Formula	Symmetry	Theory	r2SCAN-calculated adhesion work of the interface with (0001) sapphire [J m-2]
Hf2OsZn	#123	r2SCAN meta-GGA	2.92